Computed values

| Formula | Space group | Case | Method | Result |
|---|---|---|---|---|
| C11H10BrN3O | P-1 | - | r2SCAN+rVV10 | energy above the hull (EAH) 306 meV atom⁻¹; cohesive energy of the solid 4.92 eV/atom; D_calc 1.78 g/cc |
| LaYPd4Sn2 | P-6m2 | - | r²SCAN | partial DOS of La 5d states at EF per eV and La atom 0.79; partial DOS of La 4f states at EF per eV and La atom 0.070; partial DOS of Y 4d states at EF per eV and Y atom 0.50; partial DOS of Pd 4d states at EF per eV and Pd atom 0.19; partial DOS of Sn 5s states at EF per eV and Sn atom 0.025; partial DOS of Sn 5p states at EF per eV and Sn atom 0.63 |
| Co6Al5Ga3 | Pm | Pm order with 50% unlike pairs | HSE | calculated E_gap 0.0 eV |
| TaNTe | P4/nmm | - | rVV10 | formation enthalpy -0.6 eV/atom |